Computed values

With DFT-r2SCAN, we obtain for HfNbCu in #129 an Im ε_inter at ħω = 0.5 eV of 41, an Im ε_inter at ħω = 0.75 eV of 30, an Im ε_inter at ħω = 1 eV of 26, an Im ε_inter at ħω = 1.25 eV of 26, an Im ε_inter at ħω = 1.5 eV of 21 and an Im ε_inter at ħω = 2 eV of 24.
With r²SCAN + spin-orbit coupling, we obtain for Nb2VPd9 in P4/mmm an orbital moment of Nb for c-axis magnetisation of -0.015 Bohr magnetons and a Nb orbital magnetic moment (spin quantization axis along a) of -0.011 Bohr magnetons.
With DFT-r2SCAN, we obtain for Ca3Rh4P4 in #71 a mean Bader atomic volume of calcium of 12.6 Å^3, a mean Bader atomic volume of rhodium of 19.6 Å^3 and a mean Bader atomic volume of phosphorus of 18.7 Å^3.
With DFT-r2SCAN, we obtain for a (010)-oriented surface of BiSbO3 in #14 a surface formation energy of 0.14 J m⁻².
Calculations on HfZnGe in P4/nmm with DFT-r2SCAN yield a Hf 5d PDOS at E_F (states/eV/Hf atom) of 0.78, a Zn 3d PDOS at E_F (states/eV/Zn atom) of 0.018, a Ge 4s PDOS at E_F (states/eV/Ge atom) of 0.062 and a Ge 4p PDOS at E_F (states/eV/Ge atom) of 0.13.
With DFT-r2SCAN, we obtain for Ta5W4Fe in #123 a DOS at E_F of 0.58 per eV per atom.
With PET-MAD-S 1.6 (machine-learned potential), we obtain for a C atom occupying a N lattice site (CN) in K2N2F in #2 (site fraction 1/14) a substitution energy of -0.47 eV.
Calculations on SiS2(010) on top of rhombohedral Al2O3(0001) with r²SCAN+rVV10 with HSE06 band edges yield a band offset VBM(SiS2) − VBM(Al2O3) of -0.211 eV and a band offset CBM(SiS2) − CBM(Al2O3) of -4.53 eV.